DFT results

1. hexagonal close-packed Mg: r2SCAN unit cell volume (2 atoms) 44.88 Å³
2. Cu3TaSe3Te (R3m, no. 160): r2SCAN unit cell volume (hexagonal axes) 568.1 Å³, number of atoms in the cell 24, volume per atom 23.67 Å³
3. ordered HgGe0.5Si0.5P2 (I-4, no. 82): r2SCAN unit cell volume (16 atoms) 348.2 Å³
4. intermetallic TiTa4W5 (P4/mmm, no. 123): r2SCAN unit cell volume 166.1 Å³, number of atoms in the cell 10
5. RaMnO2Br (Cmcm, no. 63): r2SCAN+U unit cell volume 471.6 Å³, number of formula units Z 4, volume per atom 23.58 Å³
6. lead zinc sulfide (PbZnS2) (R-3m, no. 166): LDA unit cell volume (hexagonal axes, 12 atoms) 240.0 Å³, volume per atom 20.00 Å³
7. alpha-Si3N4: GFN1-xTB (tight binding) unit cell volume (28 atoms) 320.0 Å³, volume per atom 11.43 Å³
8. silver copper thallium sulfide (AgCuTl2S4) (I-42m, no. 121): HSE06 unit cell volume 383.3 Å³, number of formula units Z 2
9. rhombohedral Bi2Te3 (R-3m, no. 166): r2SCAN+D3(BJ) unit cell volume (hexagonal axes) 524.5 Å³, number of atoms in the cell 15
10. Mg4Te3SO16 (P-43m, no. 215): PBEsol unit cell volume 593.8 Å³, number of formula units Z 1
11. SnPbSTe (Pmn2_1, no. 31): LDA unit cell volume 219.6 Å³, number of atoms in the cell 8
12. Sc4N2S3 (C2/m, no. 12): r2SCAN unit cell volume 313.9 Å³, number of formula units Z 2
13. intermetallic UPtPb (P-62m, no. 189): PBEsol unit cell volume (Z = 3) 200.6 Å³, volume per atom 22.29 Å³
14. Ga3Al2BN6 (P3m1): PBEsol unit cell volume (12 atoms) 122.2 Å³
15. α-Ga4GeO8: r2SCAN unit cell volume (26 atoms) 284.3 Å³
16. intermetallic Zr2TaAu2 (I4/mmm, no. 139): HSE06 unit cell volume (10 atoms) 194.0 Å³
17. Pt3SSe5 (P3m1, no. 156): rev-vdW-DF2 unit cell volume (9 atoms) 181.4 Å³
18. GeScSbS4 (R3m, no. 160): LDA unit cell volume (hexagonal axes) 431.1 Å³, number of formula units Z 3
19. intermetallic Ag3CuRu2 (Amm2, no. 38): r2SCAN unit cell volume (Z = 2) 186.2 Å³, volume per atom 15.51 Å³
20. gold cadmium indium selenide (AuCd2InSe4) (I-42m, no. 121): AM05 unit cell volume 450.2 Å³, number of atoms in the cell 16
21. intermetallic AgAl3 (R-3m, no. 166): r2SCAN unit cell volume (hexagonal axes, Z = 3) 195.4 Å³, volume per atom 16.28 Å³
22. ScTaN2O (Ima2): r2SCAN unit cell volume 233.2 Å³, number of formula units Z 4
23. strontium aluminum germanide (SrAl2Ge2) (Pnma, no. 62): r2SCAN unit cell volume (20 atoms) 457.2 Å³
24. Sr24MoSi7O8 (Pm): r2SCAN+rVV10 unit cell volume (40 atoms) 1030 Å³
25. tungsten cobalt boride (W2CoB2) (Immm, no. 71): r2SCAN unit cell volume (Z = 2) 101.6 Å³
26. Ti7SnB12Sb (P3m1, no. 156): r2SCAN unit cell volume 226.0 Å³, number of formula units Z 1
27. lead mercury tin sulfide (PbHgSnS3) (P3m1, no. 156): PET-OMAD-S (machine-learned potential) unit cell volume (6 atoms) 138.0 Å³
28. UB2O6 (C2/c, no. 15): r2SCAN unit cell volume 469.1 Å³, number of formula units Z 4
29. copper indium selenide (CuInSe2) (R3m, no. 160): PET-OMAD-S (machine-learned potential) unit cell volume (hexagonal axes, Z = 3) 287.4 Å³, volume per atom 23.95 Å³
30. ordered AgMgInTe0.5Se2.5 (P1, no. 1): PBEsol unit cell volume 335.1 Å³, number of atoms in the cell 12
31. intermetallic In4AgAl3 (P4/mmm, no. 123): AM05 unit cell volume (Z = 1) 165.6 Å³
32. NaAg(IO3)2 (R3, no. 146): r2SCANh unit cell volume (hexagonal axes, 30 atoms) 477.9 Å³, volume per atom 15.93 Å³